{"compound": "Ni3Sb", "space_group": "Pm-3m", "system": "(111) surface, 8.5 Å film", "method": "PBEsol+DMFT", "electronic heat capacity coefficient γ [mJ/(mol K²)]": 10.700}
{"compound": "RhAu3", "space_group": "Pm-3m", "method": "PET-OMAD-S (machine-learned potential)", "mean linear thermal expansion coefficient at 300 K [10⁻⁶/K]": 13.08, "mean Grüneisen parameter at 300 K": 2.923, "heat capacity at constant pressure at 300 K [J/(mol K)]": 100.48, "entropy at 298.15 K [J/(mol K)]": 169.80}
{"compound": "Sc3AuN (scandium gold nitride)", "space_group": "Pm-3m", "method": "r²SCAN", "energy above hull [meV/atom]": 44, "cohesive energy [eV/atom]": 5.35, "states at Fermi level [per eV per atom]": 1.21, "unenhanced Sommerfeld coefficient [mJ/(mol K²)]": 14.25, "density [g/cm³]": 6.82, "formation energy with spin-orbit coupling [eV/atom]": -1.312}
{"compound": "TiZrVTe6", "space_group": "Cm", "system": "on the lattice of HfZrVTe6", "method": "PBEsol+DMFT", "electronic heat capacity coefficient γ [mJ/(mol K²)]": 58.185}
{"compound": "intermetallic LaNi2Al10", "space_group": "Cmcm", "method": "r²SCAN", "energy above hull [meV/atom]": 48, "cohesive energy [eV/atom]": 4.14, "states at Fermi level [per eV per atom]": 0.49, "unenhanced Sommerfeld coefficient [mJ/(mol K²)]": 14.9, "density [g/cm³]": 4.20}
{"compound": "TaTi2Ru3", "space_group": "P4/mmm", "method": "PBEsol+DMFT", "electronic heat capacity coefficient γ [mJ/(mol K²)]": 8.352}
{"compound": "La4SiBiTe2", "space_group": "P2/m", "method": "r2SCAN+rVV10", "energy above hull [meV/atom]": 19, "cohesive energy [eV/atom]": 5.15, "states at Fermi level [per eV per atom]": 0.31, "unenhanced Sommerfeld coefficient [mJ/(mol K²)]": 5.76, "density [g/cm³]": 6.44, "formation energy with spin-orbit coupling [eV/atom]": -1.485}
{"compound": "intermetallic LaZnSn2", "space_group": "P4/nmm", "method": "r²SCAN", "energy above hull [meV/atom]": 35, "cohesive energy [eV/atom]": 3.53, "states at Fermi level [per eV per atom]": 0.42, "unenhanced Sommerfeld coefficient [mJ/(mol K²)]": 3.92, "density [g/cm³]": 7.05, "formation energy with spin-orbit coupling [eV/atom]": -0.554}